{"formula": "lutetium monosilicide (LuSi)", "sg": "Cmcm, No. 63", "xc": "PBEsol", "remark": "doubtful", "average Fermi velocity [10⁵ m/s]": 5.022}
{"formula": "B2 AlIr", "case": "uniaxial strain ∥ [001]: +1.5%, transverse dimensions constant", "xc": "LDA", "remark": "doubtful", "average Fermi velocity [10⁵ m/s]": 3.993}
{"formula": "CdCu3", "sg": "Pm-3m, No. 221", "case": "using the Au3Cd cell parameters", "xc": "N12-SX", "remark": "doubtful", "average Fermi velocity [10⁵ m/s]": 14.42}
{"formula": "Mg2PdNi", "sg": "P4/mmm", "xc": "LDA", "remark": "doubtful", "average Fermi velocity [10⁵ m/s]": 6.587}
{"formula": "Ti3Si", "sg": "Pm-3m", "xc": "MS-B86bl", "remark": "doubtful", "average Fermi velocity [10⁵ m/s]": 2.142}
{"formula": "nickel monophosphide (NiP)", "sg": "Cmcm, No. 63", "xc": "MS2", "average Fermi velocity [10⁵ m/s]": 6.852}
{"formula": "indium (In)", "sg": "Im-3m, No. 229", "xc": "r2SCAN", "remark": "doubtful", "average Fermi velocity [10⁵ m/s]": 15.99}
{"formula": "CdGaZn2", "sg": "P4/mmm, No. 123", "xc": "r2SCAN+SOC", "remark": "doubtful", "average Fermi velocity [10⁵ m/s]": 13.59}
{"formula": "AuNbTiZr", "sg": "P4mm, No. 99", "xc": "rSCAN", "remark": "doubtful", "average Fermi velocity [10⁵ m/s]": 3.512}
{"formula": "LaPt3", "sg": "Pm-3m, No. 221", "xc": "PBEsol", "remark": "doubtful", "average Fermi velocity [10⁵ m/s]": 4.274}
{"formula": "AgAuIn2", "sg": "Amm2", "xc": "mBEEF", "remark": "doubtful", "average Fermi velocity [10⁵ m/s]": 11.63}
{"formula": "Zn3Ge", "sg": "Pm-3m", "xc": "WC", "remark": "doubtful", "average Fermi velocity [10⁵ m/s]": 12.47}
{"formula": "neptunium (Np)", "sg": "P4/nmm, No. 129", "xc": "HSE06", "remark": "doubtful", "average Fermi velocity [10⁵ m/s]": 3.389}